We ran r2SCAN meta-GGA on NpSr2Rb3O6 (C2/m, #12) and found that its electron mass (along a) is 7.0 m_e and its electron mass (along b) is 15 m_e.

When Ti2AlC on diamond(111) is calculated with r2SCAN meta-GGA, the interface energy is 1.08 J/m².

We ran r²SCAN+rVV10 on glassy lanthanum hafnium silicon oxide (La0.58Hf0.36Si0.06O1.71) (remark: a learned potential made the glass) and found that its density is 7.043 g/cm³, its Young's modulus is 87.232 GPa, its mean coordination of the cations is 6.388, its mean bond length is 2.322 Å and its formation energy is -3.709 eV/atom.

We ran r2SCAN meta-GGA on Ni2Si (Pmmn, #59) and found that its electron phonon coupling lambda is 0.19, its three lowest branches share of lambda is 33 %, its superconducting temperature is 0.00 K, its superconducting temperature anisotropic is 0.00 K, its Sommerfeld coefficient with phonon enhancement is 3.0 mJ/(K² mol of formula units) and its states of both spins at Fermi level is 0.35 per eV per atom.

We ran HSE06 hybrid DFT on GaAg2Y3 (P4/mmm, #123) and found that its lowest optical phonon at the zone centre (negative if imaginary) is 67.99 cm⁻¹.

We ran r²SCAN+U on SnMnLaCaO6 (P1, #1) and found that its mean Bader charge (Ca) is 1.61 e, its mean Bader charge (La) is 2.16 e, its mean Bader charge (Mn) is 1.84 e, its mean Bader charge (Sn) is 2.53 e and its mean Bader charge (O) is -1.36 e.

We ran HSE06 hybrid DFT on Bi3In2 (P1, #1) and found that its calculated band gap with spin-orbit coupling is 0.00 eV.

When TmHoRb2Se4 (P2/m, #10) is calculated with r²SCAN+rVV10 (remark: 4f levels left out), the calculated band gap is 2.26 eV.

We ran r2SCAN meta-GGA on Zn2Hg2OF6 (Fd-3m, #227) and found that its mean on site force constant (Hg) is 117 N/m, its mean on site force constant (Zn) is 194 N/m, its mean on site force constant (O) is 124 N/m and its mean on site force constant (F) is 101 N/m.

We ran r²SCAN+rVV10 on Pm-3m NbIr3(100) on Pm-3m BaZrO3(100) (remark: this method failed a lab check: work of separation) and found that its work of separation is 1.84 J/m².

When C8H7N3O3S (P-1, #2) is calculated with r²SCAN+rVV10, the formation energy is -0.14 eV/atom.

When SnHgCa (P6_3mc, #186) is calculated with r2SCAN meta-GGA, the plasma energy is 1.6 eV, the root mean square Fermi speed is 0.44 ×10⁶ m/s, the coupling weighted logarithmic mean phonon energy is 8.9 meV, the coupling weighted root mean square phonon energy is 12 meV, the lambda times mean square phonon energy is 28 meV² and the phonon energy below which half of lambda lies is 8.6 meV.